DFT results

AgAlTe2 (space group P3m1) / WC / unit cell volume (4 atoms) 104.4 Å³ / volume per atom 26.11 Å³
SrMg2P2 (space group P-3m1) / DFT-r2SCAN / unit cell volume (Z = 1) 116.1 Å³ / volume per atom 23.22 Å³
Y2OsPt3Si4 (space group P-4m2) / DFT-HSE06 / unit cell volume (10 atoms) 167.7 Å³ / volume per atom 16.77 Å³
TiFeCoSi (space group P4_222) / PET-OMat-S (machine-learned potential) / unit cell volume (Z = 4) 188.9 Å³
indium monobismuthide (space group P4_2/mnm) / DFT-PBEsol / unit cell volume (8 atoms) 321.1 Å³
Cs2RbIrCl6 (space group Fm-3m) / MACE-MPA-0 (machine-learned potential) / unit cell volume 1337 Å³ / number of formula units Z 4
Li4Ni3Fe(PO4)4 (space group Pm) / r²SCAN+U / unit cell volume 278.6 Å³ / number of formula units Z 1
ordered Sn0.5Si4.5C (space group P3m1) / r²SCAN+rVV10 / unit cell volume 225.4 Å³ / number of atoms in the cell 12
NbMoN2 (space group Pmc2_1) / AM05 / unit cell volume 82.35 Å³ / number of atoms in the cell 8
ScPdCuGe2 (space group I-4m2) / DFT-HSE06 / unit cell volume (10 atoms) 164.9 Å³ / volume per atom 16.49 Å³
MgSn2 (space group C2/m) / DFT-PBEsol / unit cell volume 148.0 Å³ / number of formula units Z 2
PtAgAu6 (space group P4/mmm) / DFT-r2SCAN / unit cell volume 137.4 Å³ / number of formula units Z 1
potassium hexaiodotechnetate (space group P2_1/c) / r²SCAN+rVV10 / unit cell volume (Z = 2) 686.9 Å³
TaNb2C3 (space group Cm) / DFT-r2SCAN / unit cell volume (Z = 2) 139.0 Å³
YHf2Rh3 (space group P4/mmm) / PET-OMat-S (machine-learned potential) / unit cell volume (Z = 1) 111.1 Å³
MgCoCu2B (space group P4/mmm) / PET-OMat-S (machine-learned potential) / unit cell volume 60.52 Å³ / number of atoms in the cell 5
cubic indium mononitride / GFN1-xTB (tight binding) / unit cell volume 139.3 Å³ / number of atoms in the cell 8 / volume per atom 17.42 Å³
erbium(III) phosphate (space group I4_1/amd) / DFT-r2SCAN / unit cell volume (24 atoms) 278.6 Å³
Na7Co2O6 (space group C2/c) / PBE+D3 / unit cell volume 838.8 Å³ / number of formula units Z 4
Ca2BN2(N3) (space group C2/m) / DFT-HSE06 / unit cell volume 249.0 Å³ / number of formula units Z 2
GeSc2Te4 (space group I-4) / DFT-PBEsol / unit cell volume 492.2 Å³ / number of atoms in the cell 14 / volume per atom 35.16 Å³
ScPt4Al (space group I4/mmm) / DFT-r2SCAN / unit cell volume (24 atoms) 367.2 Å³ / volume per atom 15.30 Å³
CmAtBr2 (space group C2/m) / r²SCAN+rVV10 / unit cell volume (16 atoms) 644.2 Å³ / volume per atom 40.26 Å³
Sr3BiN (space group Pm-3m) / DFT-r2SCAN / unit cell volume (5 atoms) 142.4 Å³